Calculated properties

cubic TaFeIrZn (space group F-43m, No. 216)
functional: MACE-MPA-0 (machine-learned potential)
longitudinal speed of sound in a polycrystal: 4.687 km/s
transverse speed of sound in a polycrystal: 2.205 km/s
elastic Debye temperature: 304.7 K

Ti5Si3O (space group P63/mcm)
functional: DFT-r2SCAN
plasma energy: 2.6 eV
root mean square Fermi speed: 0.28 ×10⁶ m/s
states of both spins at Fermi level: 0.45 per eV per atom
electron phonon coupling lambda: 0.28
transport electron phonon coupling: 0.29
phonon energy below which half of the transport coupling lies: 27 meV

orthorhombic La2GeSe (space group Pmmn, No. 59)
functional: r2SCAN+rVV10
volume: 29.6 Å³/atom

tetragonal Hf3Ge (space group P42/n, No. 86), neutral V_Hf, 8g (0.11, 0.22, 0.03), hafnium-rich growth
functional: DFT-r2SCAN
unrelaxed formation energy: 3.09 eV

tetragonal BaTcO4 (space group I41/a, No. 88)
functional: DFT-r2SCAN
electrons per atom (filled shells, Ba 5p): 5.9
band centre from the valence band top (filled shells, Ba 5p): -12.59 eV
electrons per atom (filled shells, Tc 4d): 4.4
band centre from the valence band top (filled shells, Tc 4d): -6.43 eV
electrons per atom (filled shells, O 2p): 4.8
band centre from the valence band top (filled shells, O 2p): -4.65 eV

tetragonal Ta5Ir4Pd (space group P4/mmm, No. 123)
functional: DFT-r2SCAN
states at Fermi level with spin-orbit coupling: 0.71 per eV per atom

orthorhombic ScMgNi10 (space group Pmmm, No. 47)
functional: DFT-r2SCAN
calculated band gap: 0.00 eV

CoGe2F6 (space group C2/c)
functional: r2SCAN+U
Curie Weiss temperature: 5.7 K

orthorhombic Hf3B4 (space group Immm, No. 71)
functional: DFT-r2SCAN
resistivity at 300 K (a): 9.1 μΩ cm
resistivity at 300 K (b): 18 μΩ cm
resistivity at 300 K (c): 22 μΩ cm

monoclinic Y6ZnSe5 (space group C2/m, No. 12)
functional: DFT-r2SCAN
bulk modulus: 73 GPa

monoclinic ScInCrCl6 (space group C2, No. 5)
functional: DFT-HSE06
sizes of the largest moments within atomic spheres (Cr): 3.45 μB

rhombohedral K4LiRh3O8 (space group R-3m, No. 166)
functional: DFT-r2SCAN
volume: 12.5 Å³/atom

trigonal Cs2LaCeS4 (space group P-3m1, No. 164)
functional: r2SCAN+rVV10
electron effective mass: 0.77 m_e

La2Pt4InSi3 (space group P-4m2)
functional: DFT-r2SCAN
unscreened plasma energy of free electrons: 4.33 eV
least unscreened plasma energy over polarisations: 2.28 eV
lowest plasmon: 14.76 eV
plasmonic quality −ε1/ε2 at 633 nm: 0.22
sunlight absorbed by an opaque piece: 42 %
daylight through a 10 nm film: 36 %

ScInO (space group R-3m)
functional: DFT-r2SCAN
volume: 17.6 Å³/atom

SrCa3Cu2 (space group P4mm)
functional: r2SCAN+SOC
density of states within about 0.2 eV of the Fermi level: 0.889 states/eV per atom